## Mn6NiBi2 intermetallic (space group P-62m), -3% biaxial strain in the (10-10) plane, other dimensions held
rev-vdW-DF2 results
DOS near EF (about ±0.2 eV): 0.610 states/eV per atom
largest single-site spin moment (m_max): 3.515 Bohr magnetons

## Sc8C3Se2 (space group C2/m)
DFT (r2SCAN) results
μ_0M_s: 0.048 T
spin polarization at the Fermi level: 6 %

## sodium lead protactinium oxide (Na2PbPa2O7) (space group Imm2)
hybrid DFT (HSE06) results
calculated direct band gap: 5.02 eV
calculated Eg (with SOC): 4.02 eV
calculated minimum vertical band gap in the presence of SOC: 4.36 eV

## calcium iridium boride (CaIrB) (space group P-6m2)
N12 results
lowest optical phonon frequency at Γ (imaginary shown as negative): 138.2 1/cm

## SrBr2·H2O (space group Pnma), n-type carriers
HSE06 + SOC results
Seebeck coefficient at room temperature and a carrier concentration of 1e+18 cm⁻³: -345 μV K⁻¹
Seebeck coefficient at room temperature and a carrier concentration of 1e+19 cm⁻³: -161 μV K⁻¹
Seebeck coefficient at room temperature and a carrier concentration of 1e+20 cm⁻³: -44 μV K⁻¹

## Pd2InTe3 (space group P-3m1)
r2SCAN+rVV10 results
hyperbolic window width: 0.00 eV
average imaginary part of the interband relative permittivity (800–2500 nm): 49

## BaBi3 intermetallic (space group C2/m)
r2SCAN+rVV10 results
N(EF): 0.22 per eV per atom

## indium sulfide (In11S16) (space group P-4m2), (001) surface
r2SCAN+rVV10 results
WF: 4.42 eV